First-principles data

Ti2CAs (P63/mmc) by phonons alone in r2SCAN, at 300 K => electron mean free path λ at 300 K (r2SCAN) 3.3 nm
Tl2Sc3Te6 (C2/m) by phonons alone in r2SCAN, at 300 K => electron mean free path λ at 300 K (r2SCAN) 8.7 nm